compound; space group; theory; result
Ga3PdRhSc3Ge; P-6, #174; r2SCAN; "magnitude of the Ga quadrupole coupling constant 28.0 MHz; highest ν_NQR(Ga) 14.0 MHz; Ge-site V_zz -9.22 ×10²¹ V/m²; η of the EFG at Ge 0.00; magnitude of the Ge quadrupole coupling constant 43.7 MHz; highest ν_NQR(Ge) 7.28 MHz"
C7H6Cl2OS; P2_12_12_1, #19; r2SCAN+rVV10; "magnitude of the S quadrupole coupling constant 31.5 MHz; highest ν_NQR(S) 15.8 MHz"
BiNbTi6; Amm2, #38; r2SCAN; "magnitude of the Bi quadrupole coupling constant 106 MHz; highest ν_NQR(Bi) 17.4 MHz"
BeZnSe2; Pmn2_1, #31; r2SCAN; "magnitude of the Be quadrupole coupling constant 0.065 MHz; highest ν_NQR(Be) 0.033 MHz"
Rh6CaGe3Si; P-6m2, #187; r2SCAN; "magnitude of the Ge quadrupole coupling constant 39.3 MHz; highest ν_NQR(Ge) 6.46 MHz; Si-site V_zz 0.73 ×10²¹ V/m²; η of the EFG at Si 0.00"
Bi2Sc2BaO; P4/mmm, #123; r2SCAN+rVV10; "magnitude of the Sc quadrupole coupling constant 21.3 MHz; highest ν_NQR(Sc) 4.33 MHz; Bi-site V_zz 15.3 ×10²¹ V/m²; η of the EFG at Bi 0.00; magnitude of the Bi quadrupole coupling constant 156 MHz; highest ν_NQR(Bi) 26.0 MHz"
Ni2CaAs2; I4/mmm, #139; r2SCAN; "magnitude of the Ni quadrupole coupling constant 6.57 MHz; highest ν_NQR(Ni) 3.28 MHz; As-site V_zz 14.8 ×10²¹ V/m²; η of the EFG at As 0.00; magnitude of the As quadrupole coupling constant 112 MHz; highest ν_NQR(As) 55.8 MHz"
C16H12FNO5S; P-1, #2; r2SCAN+rVV10; "magnitude of the S quadrupole coupling constant 16.0 MHz; highest ν_NQR(S) 8.06 MHz; F-site V_zz 27.5 ×10²¹ V/m²; η of the EFG at F 0.19"
NbCuO3F; P-1, #2; r2SCAN; "magnitude of the Nb quadrupole coupling constant 47.1 MHz; highest ν_NQR(Nb) 7.84 MHz; F-site V_zz 8.67 ×10²¹ V/m²; η of the EFG at F 0.68"
AlAcLi2O4; I-42m, #121; r2SCAN; "magnitude of the Al quadrupole coupling constant 0.500 MHz; highest ν_NQR(Al) 0.150 MHz; Ac-site V_zz -9.37 ×10²¹ V/m²; η of the EFG at Ac 0.00; O-site V_zz -0.93 ×10²¹ V/m²; η of the EFG at O 0.82"
RhZrMg; P4/nmm, #129; r2SCAN; "magnitude of the Zr quadrupole coupling constant 16.2 MHz; highest ν_NQR(Zr) 4.86 MHz; Rh-site V_zz -5.16 ×10²¹ V/m²; η of the EFG at Rh 0.00"
Cu3PdLa2Sb4; P-4m2, #115; r2SCAN; "magnitude of the Pd quadrupole coupling constant 24.8 MHz; highest ν_NQR(Pd) 7.44 MHz"